Calculations on ZrTi2Nb6 (space group Fmmm) with PET-OMat-S (machine-learned potential) yield a volume of the unit cell (Z = 4) of 669.7 Å³.
Calculations on HoMn6Sn6 (space group P6/mmm) with r2SCAN yield a cell volume V of 250.0 Å³ and a number of atoms in the cell of 13.
Calculations on orthorhombic CuGeO3 with BLYP (remark: it relaxed far from the starting structure) yield a unit-cell volume of 190.3 Å³ and a number of atoms in the cell of 10.
Calculations on Li2Ta4O11 (space group R-3c) with r2SCAN yield a volume of the conventional unit cell (hexagonal axes) of 1231 Å³ and a number of formula units Z of 6.
With r2SCAN, we obtain for Hf4Sb2AsP (space group P-3m1) a cell volume of 168.7 Å³, a number of formula units Z of 1 and a volume per atom of 21.09 Å³.
Calculations on Al8BSi5 (space group R-3m) with PBEsol yield a unit cell volume (hexagonal axes, Z = 3) of 823.0 Å³ and a volume per atom of 19.60 Å³.
Calculations on hexagonal TbPdAl with r2SCAN yield a volume of the unit cell of 178.5 Å³ and a number of formula units Z of 3.
Calculations on NpCr2Ge2 (space group Immm) with r2SCAN yield a volume of the unit cell of 183.8 Å³ and a number of atoms in the cell of 10.
With r2SCAN, we obtain for Rb4OF2 (space group Cmmm) a unit cell volume of 375.8 Å³ and a number of atoms in the cell of 14.
With r2SCAN, we obtain for Sc2O3 (space group R-3c) a volume of the conventional unit cell (hexagonal axes, 30 atoms) of 353.5 Å³.
With r2SCAN, we obtain for LaNiGe (space group I41md) a cell volume of 253.4 Å³ and a number of atoms in the cell of 12.
With r2SCAN+rVV10, we obtain for Ba2Bi2S5 (space group C2/m) a volume of the conventional unit cell of 538.0 Å³, a number of formula units Z of 2 and a volume per atom of 29.89 Å³.
Calculations on Pb2ZnS3 (space group I4/mmm) with MACE-MPA-0 (machine-learned potential) yield a unit cell volume of 315.7 Å³ and a number of atoms in the cell of 12.
Calculations on PbFeO2 (space group P4/mmm) with PBE yield a conventional cell volume of 57.18 Å³, a number of formula units Z of 1 and a volume per atom of 14.29 Å³.
Calculations on Sr2CuZnO4 (space group P4/mmm) with PBEsol yield a unit-cell volume (Z = 1) of 124.5 Å³.
With HSE06+D3, we obtain for CdAlBiTe (space group R3m) a unit cell volume (hexagonal axes) of 381.4 Å³ and a number of formula units Z of 3.
With PBEsol, we obtain for CaSrSn2Se6 (space group P4/mmm) a volume of the unit cell of 286.0 Å³ and a number of formula units Z of 1.
Calculations on PtPdAgGa (space group P4mm) with vdW-DF2 yield a volume of the unit cell of 69.94 Å³ and a number of formula units Z of 1.
Calculations on TaVN (space group P3m1) with PET-OMat-S (machine-learned potential) yield a unit cell volume (Z = 1) of 36.51 Å³.
With r2SCAN+rVV10, we obtain for K2NiPt2S4 (space group Fmmm) a cell volume V of 807.8 Å³, a number of formula units Z of 4 and a volume per atom of 22.44 Å³.
With HSE06, we obtain for RbSnTeCl (space group Pmn21) a volume of the conventional unit cell (Z = 2) of 288.3 Å³.
With PBEsol, we obtain for Sr2NbRuO6 (space group P4/mbm) a unit cell volume (20 atoms) of 248.1 Å³ and a volume per atom of 12.40 Å³.
With r2SCAN+rVV10, we obtain for B2NAs (space group P-6m2) a volume of the conventional unit cell of 54.06 Å³ and a number of formula units Z of 1.
With LDA, we obtain for Zn2Hf2GeO8 (space group C2/m) a conventional cell volume of 296.1 Å³ and a number of atoms in the cell of 26.